We ran r2SCAN meta-GGA on the orthorhombic La3Cu2Al3 (001) surface (Cmcm) (top layer La, then Cu) and found that its vacuum work function is 2.34 eV.
We ran r2SCAN meta-GGA on the cubic Mn3Ge (311) surface (Pm-3m) (6.5 Å film) (remark: doubtful) and found that its vacuum work function is 3.90 eV.
When the monoclinic chromium tetraphosphide (001) surface (C2/c) (5.3 Å film) is calculated with vdW-DF2, the vacuum work function is 5.34 eV.
We ran DFT (PBEsol) on the cubic RhPdNiAl (110) surface (F-43m) (4.2 Å film) and found that its vacuum work function is 4.92 eV.
We ran r2SCAN meta-GGA on the orthorhombic dimanganese boride (012) surface and found that its vacuum work function is 4.44 eV.
When the (100) surface of Y2RhGa3 (Cm) (ending in half a plane of Y over Y and RhGa) is calculated with r2SCAN meta-GGA, the vacuum work function is 2.96 eV.
When the orthorhombic K3Pt2O4 (111) surface (Cmcm) (top layer K, then PtO2) is calculated with r2SCAN meta-GGA, the vacuum work function is 2.85 eV.
We ran r2SCAN+rVV10 on the orthorhombic Tm5Zn2Te2 (100) surface (Cmce) and found that its vacuum work function is 3.66 eV.
We ran r2SCAN meta-GGA on the monoclinic Os8Al4Ge3Si6 (21-1) surface (C2/c) and found that its vacuum work function is 4.73 eV.
We ran r2SCAN+SOC on the tetragonal LaTa2Ru3 (110) surface (P4/mmm) (8.9 Å film) and found that its vacuum work function is 3.69 eV.
When the orthorhombic NbSi2C3 (100) surface (Imm2) (9.4 Å film) is calculated with DFT (PBEsol), the vacuum work function is 4.08 eV.
We ran DFT (PBEsol) on the trigonal Hf3Co2NiSi3 (11-20) surface (P3m1) (7.9 Å film) and found that its vacuum work function is 4.02 eV.
We ran r2SCAN meta-GGA on the (0001) surface of Hf2Ti3N4 (P-3m1) (ending in Ti over N and Hf) and found that its vacuum work function is 4.71 eV.
When the orthorhombic CaIr2B2 (101) surface (Fddd) is calculated with r2SCAN meta-GGA, the vacuum work function is 4.41 eV.
We ran DFT-LDA on the tetragonal AgIn2Sn2 (100) surface (I4mm) (13.0 Å film) and found that its vacuum work function is 4.31 eV.
We ran r2SCAN meta-GGA on the (100) surface of MoZn6 (Fm-3m) (ending in MoZn2 over 4 Zn) and found that its vacuum work function is 4.15 eV.
When the orthorhombic ZrMnGe (112) surface (Pnma) is calculated with r2SCAN meta-GGA, the vacuum work function is 4.13 eV.
We ran DFT-LDA on a (001) film of Ta3Mo (about 11 Å thick ({332} on the underlying cubic axes), with Nb for the outermost Ta) and found that its vacuum work function is 4.13 eV.
When the hexagonal TbPtIn (11-21) surface (P-62m) (top layer 2 Pt, then 2 Tb) is calculated with r2SCAN meta-GGA, the vacuum work function is 3.69 eV.
When the (001) surface of ScZrN2 (P4/nmm) is calculated with r2SCAN meta-GGA, the vacuum work function is 1.76 eV.
When the tetragonal UMn2Si2 (101) surface (I4/mmm) (top layer U, then Mn) is calculated with r2SCAN meta-GGA, the vacuum work function is 2.68 eV.
When the orthorhombic Dy3TlS (103) surface (Pnma) is calculated with r2SCAN+rVV10, the vacuum work function is 3.30 eV.
We ran r2SCAN meta-GGA on the cubic ZnMn2S4 (100) surface (Fd-3m) (top layer Zn, then Mn2S2) and found that its vacuum work function is 5.80 eV.
We ran r2SCAN meta-GGA on the tetragonal LuCr2Ga4 (101) surface (I4/mmm) and found that its vacuum work function is 4.58 eV.